Calculated properties

Compound  Symmetry  Method  Electronic contribution to the dielectric constant (r2SCAN)
ZnInAsTe  R3m  r2SCAN, on the structure from r2SCANh  10.27